First-principles data

With r2SCAN meta-GGA, we obtain for In8Si3GeO4 (C2) a mean nearest-neighbour (NN) distance of germanium for a coordination number of 4 of 2.591 Å and a mean nearest-neighbour (NN) distance of silicon for a coordination number of 4 of 2.564 Å.
With HSE06 hybrid DFT, we obtain for Be2Ge2P3Sb (C2) a mean nearest-neighbour (NN) distance of germanium for a coordination number of 4 of 2.406 Å.
Calculations on CaSiGeO5 (C2/c) with r2SCAN meta-GGA yield a mean nearest-neighbour (NN) distance of germanium for a coordination number of 4 of 1.870 Å and a mean nearest-neighbour (NN) distance of silicon for a coordination number of 4 of 1.635 Å.